Simulation summary

At the vdW-DF-cx level, tetragonal Y2VAsO8 (I-4m2) (remark: doubtful: it includes the strain energy of another functional's geometry) shows a formation energy of -2.84 eV per atom.

At the GGA-PBEsol level, Zr6PdSn (P3) shows a formation energy of -0.41 eV per atom.

According to vdW-DF2, trigonal NbMo3Se2Te6 (P3m1) has a formation energy of -0.29 eV per atom.

At the r2SCAN+rVV10 level, orthorhombic K3SbS4 shows a formation energy of -1.08 eV per atom.

According to r2SCAN+rVV10, orthorhombic Ca4InN (Cmcm) has a formation energy of -0.72 eV per atom.

At the r2SCAN meta-GGA level, hexagonal CoNi3 (P-6m2) (remark: doubtful: it includes the strain energy of another functional's geometry) shows a formation energy of 0.01 eV per atom.

At the HSE06 hybrid DFT level, tetragonal LaGa6Si (P4/mmm) shows a formation energy of -0.27 eV per atom.

According to r2SCAN meta-GGA, rhombohedral ordered Mg0.2Zn0.8S0.8Te0.2 (R3m) has a formation energy of -0.99 eV per atom.

According to r2SCAN meta-GGA, tetragonal MnFe2Pt (I4/mmm) has a formation energy of -0.22 eV per atom.

At the SCAN+rVV10 level, tetragonal Mg3Cd2ZnSe6 (P-4m2) (remark: doubtful: it includes the strain energy of another functional's geometry) shows a formation energy of -1.05 eV per atom.

According to GGA-PBEsol, monoclinic SnAsSe2 (P21/m) has a formation energy of -0.19 eV per atom.

According to r2SCAN+rVV10, monoclinic ordered Mg0.8Cd0.2Te (P21) has a formation energy of -0.93 eV per atom.

According to r2SCAN meta-GGA, tetragonal SrVHO2 (P4/mmm) has a formation energy of -2.28 eV per atom.